| crystal | space group | case | method | 50% thermal conductivity accumulation frequency [cm^-1] | 90% thermal conductivity accumulation frequency [cm^-1] |
|---|---|---|---|---|---|
| Mg2MnTe3 | Cc | T/K = 300 | r²SCAN+rVV10 | 30 | 63 |
| VO | Pmmn | T/K = 300 | r²SCAN+U | 135 | 237 |
| alpha-CaSiN2 | - | T/K = 600 | r²SCAN | 70 | 535 |
| Hf2Pt2InBi | I-42d | T/K = 600 | r²SCAN | 45 | 102 |
| double perovskite Ca2AlNbO6 | - | T/K = 300 | r²SCAN | 90 | 308 |
| SrGeF | R-3m | at 600 K | r²SCAN | 64 | 127 |
| Sr6MnN5 | P63/mcm | T/K = 600 | r²SCAN | 46 | 146 |
| AgAlSiS4 | I-4 | T/K = 600 | r²SCAN | 28 | 134 |
| GaPSe3S | P1 | at 300 K | r²SCAN+rVV10 | 39 | 82 |
| SrScO(BO3) | Pnma | at 600 K | r²SCAN | 76 | 230 |
| Ca2RhSnO6 | P21/c | T/K = 600 | r²SCAN | 81 | 219 |
| Na6CoS4 | P63mc | T/K = 300 | r²SCAN | 44 | 138 |
| Ba2ZrF8 | Pnma | T/K = 300 | r²SCAN | 45 | 219 |
| LaBiAl2O6 | Imm2 | T/K = 600 | r²SCAN | 156 | 518 |
| GaGeTe | R-3m | at 300 K | r²SCAN+rVV10 | 48 | 95 |
| CsDyZnTe3 | Cmcm | T/K = 300 | r²SCAN+rVV10 | 33 | 81 |
| MgCoSiO4 | Pnma | at 600 K | r²SCAN+U | 91 | 307 |
| CaFe3O(PO4)3 | P21/m | T/K = 300 | r²SCAN+U | 63 | 191 |
| ZnBeSe2 | Cm | T/K = 300 | r²SCAN | 51 | 122 |
| MgZnO2 | P3m1 | at 600 K | r²SCAN | 98 | 255 |
| monoclinic SiP2O7 | P21/c | T/K = 300 | r²SCAN | 101 | 356 |
| Sc2P3N7 | P-421m | T/K = 300 | r²SCAN | 92 | 278 |
| Nowotny–Juza LiZnN | - | T/K = 300 | r²SCAN | 125 | 187 |
| AuAlS2 | R-3m | T/K = 600 | r²SCAN | 82 | 222 |